DFT results

magnesium selenide (100)/magnesium sulfide (100) interface by r²SCAN+rVV10 => work of separation per unit area 0.340 J/m2, shortest film–substrate distance 2.78 Å, interfacial dipole shift 0.122 eV
magnesium metagermanate (110)/silicon carbide (110) [F-43m] interface by r²SCAN+rVV10 => work of separation per unit area 2.39 J/m2, shortest film–substrate distance 1.68 Å, interfacial dipole shift -0.08 eV
hexagonal zinc sulfide (10-10)/tetragonal lead titanate (100) interface by r²SCAN+rVV10 => work of separation per unit area 0.881 J/m2, shortest film–substrate distance 1.99 Å, interfacial dipole shift 1.20 eV
scandium antimonide (100)/barium magnesium fluoride (010) interface by r²SCAN+rVV10 (remark: this method failed a lab check: work of separation) => work of separation per unit area 0.42 J/m2
P42/mnm Ti2N(110) on P-3m1 La2O3(01-11) by r²SCAN+rVV10 (remark: this method failed a lab check: work of separation) => work of separation per unit area 2.10 J/m2
scandium trialuminide (111)/SmRh (111) interface by r²SCAN+rVV10 => work of separation per unit area 2.98 J/m2, shortest film–substrate distance 2.47 Å, ΔΦ (ScAl3 relative to SmRh) 0.604 eV
magnesium stannide (111)/cesium bromide (110) interface by r²SCAN+rVV10 => work of separation per unit area 0.419 J/m2, shortest film–substrate distance 2.67 Å, interfacial dipole shift 1.41 eV
N-terminated ε-TaN-type tantalum nitride (11−21) covered by silver (001) by r²SCAN+rVV10 => interface separation energy 1.62 J/m2, work of adhesion Wad (at most 2γ_metal) 1.62 J/m2, wetting angle θ 75.4 °, equilibrium interfacial distance d0 1.69 Å
beryllium (0001)/VNi3 (112) interface by r²SCAN+rVV10 => work of separation per unit area 4.58 J/m2, shortest film–substrate distance 2.09 Å, ΔΦ (Be relative to VNi3) 0.251 eV
NdMg2 (110)/dysprosium oxide (110) interface by r²SCAN+rVV10 (remark: this method failed a lab check: work of separation) => work of separation per unit area 1.43 J/m2
tantalum disulfide (0001)/Ta3I7 (001) interface by r²SCAN+rVV10 (remark: this method failed a lab check: work of separation) => work of separation per unit area 0.179 J/m2
P6/mmm YSi2(11-20) on Pnma PtSi(101), fit 2 by r²SCAN+rVV10 => work of separation per unit area 2.26 J/m2, shortest film–substrate distance 2.32 Å, ΔΦ (YSi2 relative to PtSi) -1.24 eV